First-principles data

OsBaO₄I (space group C2/m)
functional: HSE06 hybrid DFT
calculated minimum vertical gap between the valence and conduction bands: 1.73 eV

LaKP₄O₁₂ (space group P2₁)
functional: r2SCAN meta-GGA
rms displacement u_rms of K along [100] at T = 298 K: 0.124 Å
b-axis RMS displacement of K at 298 K: 0.197 Å
u_rms of K along c at 298 K: 0.125 Å
rms displacement u_rms of La along [100] at T = 298 K: 0.078 Å
b-axis RMS displacement of La at 298 K: 0.080 Å
u_rms of La along c at 298 K: 0.078 Å

BiSnCu (space group P4̄3m)
functional: HSE06 hybrid DFT
calculated electronic band gap: 0.00 eV

AlZn₃Sr₃ (space group C2/m)
functional: r2SCAN meta-GGA
electron occupation of the 3d subshell per zinc atom: 10
zinc 3d band centre (filled states only, Fermi level at zero): -7.27 eV
electron occupation of the 3p subshell per aluminum atom: 3.4
aluminum 3p band centre (filled states only, Fermi level at zero): -1.76 eV

Ga₃Ag₆La₂ (space group P6̄2m)
functional: r2SCAN meta-GGA
L*: 82
CIE 1976 a* coordinate: 5
CIELAB b*: 6
CIELAB chroma C*: 8

Cd₂Rb₃F₇ (space group I4/mmm)
functional: r2SCAN meta-GGA
V/N: 18.4 Å³ per atom

Ba₃Li₄Sb₄ (space group Immm)
functional: r2SCAN+rVV10
onset of interband transitions: 0.96 eV
solar absorptance of an opaque sample: 67 %
VLT (10 nm film): 48 %
hyperbolic window width: 0.00 eV
mean ε2 over 800–2500 nm (interband only, no Drude term): 1.5

BaBeAsO₄F (space group Cc)
functional: r2SCAN meta-GGA
CBM effective mass: 0.55 m0

Xe(100) [Fm3̄m]/SrS(100) [Fm3̄m] interface
functional: r2SCAN+rVV10
separation work: 0.186 J/m2
closest atomic contact across the interface: 3.67 Å
interface dipole: -0.328 eV

InCoF₇ (space group C2/c)
functional: r2SCAN+U+rVV10
volumetric mass density: 4.25 g/cc
decomposition energy (negative if stable): 46 meV atom⁻¹

Sn₂Zn₂Sr (space group P4/nmm)
functional: r2SCAN meta-GGA
principal component of the electric field gradient at the strontium site: 1.97 ×10²¹ V/m²
asymmetry parameter η of the Sr EFG tensor: 0.00
Sr quadrupolar coupling constant C_Q (absolute value): 14.5 MHz
highest NQR transition frequency for Sr: 2.42 MHz

ZnMgSeS (space group P3m1), Al replacing Zn
functional: HSE06 hybrid DFT
ε(0/+) − E_v: 2.81 eV
E_c − ε(0/+): 0.04 eV

Au₂Pd₃Sc₂ (space group C2/m)
functional: r2SCAN meta-GGA
wavelength of the reflectance dip: 470 nm
reflectance at the dip minimum: 45 %

Ga3Al2As3P2 (space group Cm), +0.75% shear strain between [001] and [010]
functional: MACE-MPA-0 (machine-learned potential)
remark: without LO-TO splitting
highest Γ-point phonon frequency: 410 1/cm

Bi₄Au₃La₃ (space group I4̄3d)
functional: r2SCAN+rVV10
electron occupation of the 6s subshell per bismuth atom: 1.7
VBM-referenced center of mass of the occupied Bi 6s partial DOS: -10.74 eV
electron occupation of the 6p subshell per bismuth atom: 3.6
VBM-referenced center of mass of the occupied Bi 6p partial DOS: -2.23 eV

MnCaBaO₄ (space group I4mm), +0.5% uniaxial strain along [001]
functional: GGA-PBEsol
remark: doubtful
CBM effective mass: 0.40 m0